Compound, Symmetry, Theory, Remark, Result
Sc7N, Cmc21, DFT-r2SCAN, -, density 3.15 g cm⁻³; signed distance to the hull of all other phases (positive above) 49 meV per atom; cohesive energy per atom 4.62 eV atom⁻¹; density of states at the Fermi energy 0.55 per eV per atom
amorphous Sb13Se48Te39, -, r²SCAN+rVV10, a learned potential made the glass, density 5.27 g cm⁻³
MoW3C4, P63/mmc, DFT-r2SCAN, -, density 13.94 g cm⁻³; signed distance to the hull of all other phases (positive above) 147 meV per atom; cohesive energy per atom 7.52 eV atom⁻¹; density of states at the Fermi energy 0.42 per eV per atom
amorphous Si86P8La6 oxide, -, r²SCAN+rVV10, a learned potential made the glass, density 2.592 g cm⁻³; modulus of elasticity in tension 70.5 GPa; average cation coordination number 4.17; average bond length 1.699 Å; formation energy relative to the pure elements -2.96 eV atom⁻¹
Al2MgTe4, I422, DFT-r2SCAN, -, density 4.590 g cm⁻³; mean nearest-neighbour distance 2.735 Å; a 7.986 Å; c 6.679 Å; mean distance between the magnesium site and the 8 closest atoms 3.375 Å
Bi4Y5Na2Se2, R-3m, r²SCAN+rVV10, -, density 6.08 g cm⁻³; signed distance to the hull of all other phases (positive above) 51 meV per atom; cohesive energy per atom 4.31 eV atom⁻¹; density of states at the Fermi energy 0.14 per eV per atom
InRuMoLi, F-43m, r²SCAN+rVV10, -, density 8.87 g cm⁻³; signed distance to the hull of all other phases (positive above) 138 meV per atom; cohesive energy per atom 4.30 eV atom⁻¹; density of states at the Fermi energy 0.05 per eV per atom
Ga2InTlSe4, I422, DFT-r2SCAN, -, density 6.09 g cm⁻³; signed distance to the hull of all other phases (positive above) 58 meV per atom; cohesive energy per atom 3.17 eV atom⁻¹